First-principles data

Compound & Symmetry & Method & Conventional cell volume (8 atoms) [Å³] \\
\hline
RhNiSi2 & Pmc21, #26 & DFT-r2SCAN & 102.9 \\